Y6Ir5Pd (Immm, orthorhombic) / r²SCAN / reflectance dip wavelength 440 nm / reflectivity at the bottom of the spectral dip 33 %
CsIn3Cl8 (P-3m1, trigonal) / r2SCAN+rVV10 / nearest-neighbour In–Cl distance 2.36 Å / nearest-neighbour Cs–Cl distance 3.50 Å
Ca4Ag3In (R-3m, rhombohedral) / r²SCAN / average QTAIM charge of Ca 1.34 e / average QTAIM charge of Ag -1.28 e / average QTAIM charge of In -1.51 e
YRh2Sn (P6_3/mmc, hexagonal), Mössbauer hyperfine parameters of 119Sn / r²SCAN / δ(Sn) relative to CaSnO3 or SnO2 1.61 mm/s / Mössbauer quadrupole splitting of tin -1.20 mm/s / electric field gradient (EFG) Vzz at tin nuclei 14.5 ×10²¹ V/m² / EFG asymmetry parameter η at the Sn site 0.00
CoCuZnGa (P4mm) / r²SCAN / number of electrons in occupied 3d states per Co atom 8.0 / centre of gravity of the occupied Co 3d states with respect to the Fermi energy -1.95 eV / number of electrons in occupied 3d states per Cu atom 9.7 / centre of gravity of the occupied Cu 3d states with respect to the Fermi energy -3.74 eV / number of electrons in occupied 3d states per Zn atom 10 / centre of gravity of the occupied Zn 3d states with respect to the Fermi energy -7.65 eV
Cs2TeI6 (Fm-3m) / GGA-PBEsol / enthalpy of formation -0.83 eV per atom
Y6SiS4 (Cmcm, orthorhombic) / r²SCAN / density of electronic states at εF 0.56 per eV per atom
YSc2N (R-3m, rhombohedral), (11-20) surface, 4.9 Å slab / LDA / DOS within ~0.2 eV of EF 1.342 states/eV per atom
Ba2Au (I4/mcm, tetragonal), (100) surface, 15.7 Å slab / HSE / computed electronic band gap 0.00 eV
ZrNiGe half-Heusler, free carriers (electrons) / r2SCAN with spin–orbit coupling (remark: The undoped crystal's own electrons and holes change the coefficient by 10 μV/K or more up to 10¹⁸ per cm³ at 600 K and up to 10¹⁹ at 900 K, and the second set's often at heavier doping and lower temperature too. Those values hang on the gap, and on giving electrons and holes the same relaxation time. HSE06 gives these bands a gap of 0.82 eV) / Seebeck coefficient at 300 K and a carrier concentration of 1e+18 cm⁻³ -587 μV K⁻¹ / Seebeck coefficient at 300 K and a carrier concentration of 1e+19 cm⁻³ -389 μV K⁻¹ / Seebeck coefficient at 300 K and a carrier concentration of 1e+20 cm⁻³ -199 μV K⁻¹ / Seebeck coefficient at 300 K and a carrier concentration of 1e+21 cm⁻³ -58 μV K⁻¹
InTaSe2 (P-6m2, hexagonal) / r²SCAN / 450 nm reflectance 37 % / 550 nm reflectance 41 % / 633 nm reflectance 32 % / 650 nm reflectance 32 %
LaPtCuIn2 (P4/nmm, tetragonal) / r²SCAN / reflectance dip wavelength 440 nm / reflectivity at the bottom of the spectral dip 36 %